Calculated properties

Q: What does r²SCAN give for Hf2Ir5Si3 (Cmc21)?
A: The Fermi-level density of states g(E$_{F}$) in the presence of SOC is 0.33 per eV per atom and the cohesive energy with SOC is 6.70 eV atom⁻¹.

Task: estimate the r²SCAN result for BaSrPtAu (P3m1).
Answer: Fermi-level density of states g(E$_{F}$) in the presence of SOC 0.44 per eV per atom

Task: estimate the r²SCAN result for Ca8Ir2Pd (Cm).
Answer: Fermi-level density of states g(E$_{F}$) in the presence of SOC 0.62 per eV per atom

Task: estimate the r²SCAN result for TaGeAs (P4/nmm).
Answer: Fermi-level density of states g(E$_{F}$) in the presence of SOC 0.28 per eV per atom

Task: estimate the r²SCAN result for Sc3AgAl3Sn2 (P-62m).
Answer: Fermi-level density of states g(E$_{F}$) in the presence of SOC 0.46 per eV per atom

Q: What does r²SCAN give for Ac$_{2}$UPuN$_{4}$ (P2/m)?
A: The Fermi-level density of states g(E$_{F}$) in the presence of SOC is 0.46 per eV per atom.

Task: estimate the r²SCAN result for BaAu$_{2}$Sn$_{2}$ (P4/nmm).
Answer: Fermi-level density of states g(E$_{F}$) in the presence of SOC 0.44 per eV per atom

Task: estimate the r²SCAN result for HfZr2Sn2 (P4/mbm).
Answer: Fermi-level density of states g(E$_{F}$) in the presence of SOC 0.70 per eV per atom

Q: What does r²SCAN give for FeNiPt2 (Cmmm)?
A: The Fermi-level density of states g(E$_{F}$) in the presence of SOC is 0.79 per eV per atom and the cohesive energy with SOC is 5.10 eV atom⁻¹.

Q: What does r2SCAN+U+rVV10 give for CsSrMn$_{2}$I$_{8}$ (P$\bar{3}$)?
A: The Fermi-level density of states g(E$_{F}$) in the presence of SOC is 0.55 per eV per atom.

Q: What does r²SCAN give for TlMnZrS$_{3}$ (Cmcm)?
A: The Fermi-level density of states g(E$_{F}$) in the presence of SOC is 0.26 per eV per atom.

Q: What does r²SCAN give for Li$_{2}$Mg$_{2}$RuPdSn$_{2}$ (P$\bar{4}$m2)?
A: The Fermi-level density of states g(E$_{F}$) in the presence of SOC is 0.44 per eV per atom.

Task: estimate the r²SCAN result for BaIrAs$_{2}$ (Cmcm).
Answer: Fermi-level density of states g(E$_{F}$) in the presence of SOC 0.35 per eV per atom

Q: What does r2SCAN+rVV10 give for SnHgAg₂Te₂Se₂ (C2)?
A: The Fermi-level density of states g(E$_{F}$) in the presence of SOC is 0.006 per eV per atom.

Task: estimate the r²SCAN result for V$_{3}$WIr$_{6}$ (P2$_{1}$/m).
Answer: Fermi-level density of states g(E$_{F}$) in the presence of SOC 0.66 per eV per atom and cohesive energy with SOC 6.46 eV atom⁻¹

Task: estimate the r²SCAN result for CaLa2Sn2 (P4/mbm).
Answer: Fermi-level density of states g(E$_{F}$) in the presence of SOC 0.41 per eV per atom

Q: What does r2SCAN+rVV10 give for Y$_{3}$BBi (Pm$\bar{3}$m)?
A: The Fermi-level density of states g(E$_{F}$) in the presence of SOC is 0.53 per eV per atom.

Task: estimate the r²SCAN result for KCaReH$_{9}$ (Pnma).
Answer: Fermi-level density of states g(E$_{F}$) in the presence of SOC 0.12 per eV per atom

Task: estimate the r²SCAN result for Sc$_{2}$TaGe$_{2}$ (P4/mbm).
Answer: Fermi-level density of states g(E$_{F}$) in the presence of SOC 0.35 per eV per atom

Q: What does r²SCAN give for CrRh$_{8}$Pt$_{2}$ (C2/m)?
A: The Fermi-level density of states g(E$_{F}$) in the presence of SOC is 1.09 per eV per atom and the cohesive energy with SOC is 5.15 eV atom⁻¹.

Task: estimate the r2SCAN+rVV10 result for Rb$_{3}$ThPu$_{2}$Se$_{6}$ (C2/m).
Answer: Fermi-level density of states g(E$_{F}$) in the presence of SOC 0.83 per eV per atom

Task: estimate the r²SCAN result for TaNb2Mo (F-43m).
Answer: Fermi-level density of states g(E$_{F}$) in the presence of SOC 1.08 per eV per atom

Q: What does r²SCAN give for Mg$_{2}$Ta$_{2}$Ir$_{3}$ (R$\bar{3}$m)?
A: The Fermi-level density of states g(E$_{F}$) in the presence of SOC is 0.32 per eV per atom and the cohesive energy with SOC is 5.94 eV atom⁻¹.

Task: estimate the r²SCAN result for Sc$_{6}$BBi$_{2}$ (Fm$\bar{3}$m).
Answer: Fermi-level density of states g(E$_{F}$) in the presence of SOC 0.64 per eV per atom

Task: estimate the r²SCAN result for Ba2Au6ZnAl (R-3m).
Answer: Fermi-level density of states g(E$_{F}$) in the presence of SOC 0.42 per eV per atom

Task: estimate the r2SCAN+U+rVV10 result for CsZn₂MnI₈ (R3̄).
Answer: Fermi-level density of states g(E$_{F}$) in the presence of SOC 0.86 per eV per atom

Q: What does r²SCAN give for ZrTa$_{2}$C$_{3}$ (Immm)?
A: The Fermi-level density of states g(E$_{F}$) in the presence of SOC is 0.28 per eV per atom and the cohesive energy with SOC is 8.05 eV atom⁻¹.

Q: What does r²SCAN give for Cu$_{7}$O$_{4}$(TeO$_{4}$)$_{2}$(SO$_{4}$)$_{2}$ (P$\bar{1}$)?
A: The Fermi-level density of states g(E$_{F}$) in the presence of SOC is 0.19 per eV per atom.

Task: estimate the r2SCAN+rVV10 result for Ba4SiI3 (P2/c).
Answer: Fermi-level density of states g(E$_{F}$) in the presence of SOC 0.35 per eV per atom

Q: What does r²SCAN give for Ba$_{6}$IrAg$_{2}$Au (P2$_{1}$/c)?
A: The Fermi-level density of states g(E$_{F}$) in the presence of SOC is 0.59 per eV per atom.

Task: estimate the r2SCAN+rVV10 result for CsTl$_{2}$Br$_{4}$ (Cmcm).
Answer: Fermi-level density of states g(E$_{F}$) in the presence of SOC 0.51 per eV per atom

Task: estimate the r²SCAN result for CaTa2Ir2 (I4/mmm).
Answer: Fermi-level density of states g(E$_{F}$) in the presence of SOC 0.54 per eV per atom and cohesive energy with SOC 6.59 eV atom⁻¹